- tetragonal Sc2TiAlO [P4/mmm, tetragonal]: DFT-r2SCAN nearest neighbours (Ti–O) 2.03 Å, nearest neighbours (Sc–O) 2.21 Å, nearest neighbours (Sc–Al) 3.00 Å
- ThFe4Sb12 [Im-3]: DFT-r2SCAN nearest neighbours (Fe–Sb) 2.53 Å, nearest neighbours (Th–Sb) 3.39 Å
- wurtzite-stannite Li$_{2}$CdGeS$_{4}$: DFT-r2SCAN nearest neighbours (Ge–S) 2.22 Å, nearest neighbours (Li–S) 2.39 Å, nearest neighbours (Cd–S) 2.53 Å
- BaSrNi$_{3}$ [P3m1]: r²SCAN+rVV10 nearest neighbours (Ni–Ni) 2.38 Å, nearest neighbours (Sr–Ni) 2.73 Å, nearest neighbours (Ba–Ni) 2.77 Å
- SmAm4Se5 [R-3m]: r²SCAN+rVV10 nearest neighbours (Sm–Se) 2.95 Å, nearest neighbours (Am–Se) 2.98 Å
- CoTi$_{2}$Te$_{4}$ [C2/m]: DFT-r2SCAN nearest neighbours (Ti–Te) 2.70 Å, nearest neighbours (Co–Te) 2.71 Å
- Ti$_{2}$AuGa [P4/mmm]: DFT-r2SCAN nearest neighbours (Ti–Ga) 2.79 Å, nearest neighbours (Ti–Au) 2.86 Å
- ScTiCu$_{4}$ [P4/mmm]: DFT-r2SCAN nearest neighbours (Cu–Cu) 2.58 Å, nearest neighbours (Ti–Cu) 2.59 Å, nearest neighbours (Sc–Cu) 2.72 Å
- HgReF$_{6}$ [P-1]: r²SCAN+rVV10 nearest neighbours (Re–F) 1.86 Å, nearest neighbours (Hg–F) 2.72 Å
- Ta$_{2}$Nb$_{9}$ [C2/m]: DFT-r2SCAN nearest neighbours (Nb–Nb) 2.83 Å, nearest neighbours (Ta–Nb) 2.84 Å
- Sc6GeTe3S2 [C2/m]: DFT-r2SCAN nearest neighbours (Sc–S) 2.64 Å, nearest neighbours (Sc–Ge) 2.66 Å, nearest neighbours (Sc–Te) 2.97 Å
- Ba$_{3}$Pd$_{4}$In$_{7}$ [C2/m]: DFT-r2SCAN nearest neighbours (Pd–In) 2.74 Å, nearest neighbours (Ba–Pd) 3.25 Å